Calculated properties

AgGa6Na [P4/mmm, #123] | r2SCAN | volume of the unit cell (8 atoms) 159.2 Å³
stannite-type Cu2HgSe4Sn | AM05 | volume of the unit cell 401.2 Å³ | number of formula units Z 2
delta-H2Y | HISS+SOC | volume of the unit cell (Z = 4) 139.4 Å³ | volume per atom 11.62 Å³
BiNY2 [P4/nmm, #129] | PBEsol | volume of the unit cell 181.3 Å³ | number of formula units Z 2
BN [F-43m] | PBE | volume of the unit cell 47.71 Å³ | number of formula units Z 4
F12H12HfO4Ru [P-1, #2] | r2SCAN+rVV10 | volume of the unit cell 292.2 Å³ | number of formula units Z 1
MoTi [Cmmm, #65] | PBE | volume of the unit cell 63.78 Å³ | number of formula units Z 2
TiV3Co4Ge4 [Pm] | r2SCAN | volume of the unit cell (12 atoms) 153.7 Å³